DFT results

Calculations on BaZn in Pm$\bar{3}$m, #221 with r²SCAN yield a unit cell volume (Z = 1) of 67.90 Å³. Calculations on Y$_2$Fe$_2$Co$_{15}$ in R$\bar{3}$m, #166 with r²SCAN yield a volume of the conventional unit cell (hexagonal axes) of 723.9 Å³, a number of atoms in the cell of 57 and a volume per atom of 12.70 Å³. With r²SCAN, we obtain for ordered PbSe$_{1.5}$S$_{0.5}$ in Pm, #6 a unit cell volume (6 atoms) of 182.4 Å³ and a volume per atom of 30.40 Å³. Calculations on ordered InSe$_{0.875}$S$_{0.125}$ in P3m1, #156 with PET-MAD-S 1.6+D3(BJ) (machine-learned potential) yield a volume of the unit cell of 462.3 Å³ and a number of atoms in the cell of 16. Calculations on TiTaO$_3$ in C2, #5 with r2SCAN+U yield a cell volume V of 224.8 Å³ and a number of formula units Z of 4. Calculations on Co2Cu2In2BiSb in Pm with GGA-PBEsol yield a conventional cell volume of 134.8 Å³, a number of formula units Z of 1 and a volume per atom of 16.85 Å³. With r²SCAN, we obtain for BeCd2Te3 in Cc a volume of the conventional unit cell (24 atoms) of 729.1 Å³ and a volume per atom of 30.38 Å³. With r2SCAN+rVV10, we obtain for Fe2TiO5 in Cc a volume of the unit cell (32 atoms) of 329.6 Å³ and a volume per atom of 10.30 Å³.